{"formula": "AmMgH4", "sg": "Cmc21, no. 36", "xc": "DFT (r2SCAN)", "⟨V_Bader⟩(Am) [Å3]": 22.1, "⟨V_Bader⟩(Mg) [Å3]": 5.7, "⟨V_Bader⟩(H) [Å3]": 10.0}
{"formula": "sodium indium tungstate", "sg": "P2/c, no. 13", "xc": "DFT (r2SCAN)", "compression modulus [GPa]": 94}
{"formula": "C6H4F4Br2P2", "sg": "P-1, no. 2", "case": "at a pressure of 1.5 GPa", "xc": "HSE06+D3", "distance from carbon to the furthest atom in its first coordination sphere [angstrom]": 1.342, "relative volume change [%]": -12.69}
{"formula": "Sr4RhSb", "sg": "C2/c", "xc": "DFT (r2SCAN)", "N(E_F) including spin-orbit coupling [per eV per atom]": 0.38}